| crystal | symmetry | theory | result |
|---|---|---|---|
| Cu2ZnSiTeSe3 | Cm | r2SCAN+rVV10 with independent particles and HSE06's gap, at long wavelengths | long-wavelength birefringence in the independent-particle approximation 0.121; long-wavelength refractive index (IPA) 2.86 |
| hexagonal Pd1 Te2 Zr6 | P-62m | r²SCAN | color coordinate L* 79; a* coordinate in CIELAB color space 0.00; color parameter b* 6; CIE 1976 a,b chroma 6 |